[r²SCAN] AgZnAsO4 (I-4, no. 82): specific isochoric heat capacity c_v at T = 298 K = 0.431 kJ/(kg K)
[r²SCAN+rVV10] zinc hydrazinecarboxylate (ZnC2O4N4H6) (Pc, no. 7): specific isochoric heat capacity c_v at T = 298 K = 0.861 kJ/(kg K)
[r²SCAN+U] Ca5FeSi6O18 (P-1, no. 2): specific isochoric heat capacity c_v at T = 298 K = 0.714 kJ/(kg K)
[r²SCAN] zinc-blende cadmium sulfide (F-43m, no. 216): specific isochoric heat capacity c_v at T = 298 K = 0.321 kJ/(kg K)